{"formula": "MnIn₂TiO₆", "sg": "P6̄m2", "xc": "LDA", "unit cell volume (10 atoms) [Å³]": 113.6}
{"formula": "millerite (NiS)", "xc": "r²SCAN+D4", "unit cell volume (hexagonal axes) [Å³]": 242.1, "number of atoms in the cell": 18}
{"formula": "Sc₂MgRh₄Al", "sg": "P4/mmm", "xc": "r2SCAN", "unit cell volume (8 atoms) [Å³]": 121.5}
{"formula": "BaLuPd₂P₂", "sg": "C2/m", "xc": "HISS", "unit cell volume [Å³]": 250.5, "number of formula units Z": 2}
{"formula": "Pb₃P₂As₄I₄", "sg": "P3m1", "xc": "AM05", "unit cell volume (13 atoms) [Å³]": 508.7}
{"formula": "Au2Cu2SnSb", "sg": "I4mm", "xc": "PBEsol", "unit cell volume (12 atoms) [Å³]": 216.3, "volume per atom [Å³]": 18.03}
{"formula": "Mo₅Al", "sg": "P2/m", "xc": "PBEsol", "unit cell volume (6 atoms) [Å³]": 90.90}
{"formula": "K₃U₂TiS₆", "sg": "C2/m", "xc": "r2SCAN", "unit cell volume (Z = 2) [Å³]": 603.8, "volume per atom [Å³]": 25.16}
{"formula": "PbCdS₂", "sg": "R3̄m", "xc": "AM05", "unit cell volume (hexagonal axes) [Å³]": 272.8, "number of formula units Z": 3, "volume per atom [Å³]": 22.73}
{"formula": "MgZn₅GeO₈", "sg": "Immm", "xc": "r2SCAN", "unit cell volume [Å³]": 304.9, "number of formula units Z": 2, "volume per atom [Å³]": 10.16}
{"formula": "SiC", "sg": "P3m1", "xc": "PBEsol", "unit cell volume [Å³]": 104.9, "number of atoms in the cell": 10}
{"formula": "CrMnSi₂", "sg": "P2₁", "xc": "r2SCAN", "unit cell volume [Å³]": 95.12, "number of formula units Z": 2}
{"formula": "Sm2Fe15In2", "sg": "R-3m", "xc": "PBE", "unit cell volume (hexagonal axes) [Å³]": 828.2, "number of atoms in the cell": 57}
{"formula": "Pt₂GeSi", "sg": "Pmc2₁", "xc": "r2SCAN", "unit cell volume [Å³]": 126.3, "number of formula units Z": 2, "volume per atom [Å³]": 15.79}
{"formula": "Ta₂S₄I", "sg": "P3̄m1", "xc": "r²SCAN+rVV10", "unit cell volume (Z = 1) [Å³]": 154.8}
{"formula": "SiGeO4", "sg": "I41md", "xc": "PET-OMAD-S (machine-learned potential)", "unit cell volume [Å³]": 207.1, "number of formula units Z": 4, "volume per atom [Å³]": 8.629}
{"formula": "CsAg₃S₂", "sg": "C2/m", "xc": "PET-OMAD-S+D3(BJ) (machine-learned potential)", "unit cell volume (24 atoms) [Å³]": 519.1, "volume per atom [Å³]": 21.63}
{"formula": "BaPtGe", "sg": "P2₁3", "xc": "r2SCAN", "unit cell volume (Z = 4) [Å³]": 313.1, "volume per atom [Å³]": 26.09}
{"formula": "ordered W₀.₂₅Mo₀.₇₅S₂", "sg": "Pmm2", "xc": "rev-vdW-DF2", "unit cell volume [Å³]": 214.6, "number of atoms in the cell": 12}
{"formula": "monoclinic YNbO₄", "xc": "SevenNet-0 (machine-learned potential)", "unit cell volume (Z = 4) [Å³]": 306.9, "volume per atom [Å³]": 12.79}
{"formula": "SrAuGe3", "sg": "I4mm", "xc": "PBE", "unit cell volume (10 atoms) [Å³]": 223.9, "volume per atom [Å³]": 22.39}
{"formula": "NaCd2InS4", "sg": "I-42m", "xc": "r2SCAN", "unit cell volume [Å³]": 416.0, "number of atoms in the cell": 16}
{"formula": "ZnBeO₂", "sg": "I4̄2d", "xc": "r2SCAN", "unit cell volume (16 atoms) [Å³]": 143.4}
{"formula": "Ru₄Ni", "sg": "Immm", "xc": "r²SCAN+rVV10", "unit cell volume [Å³]": 129.0, "number of formula units Z": 2, "volume per atom [Å³]": 12.90}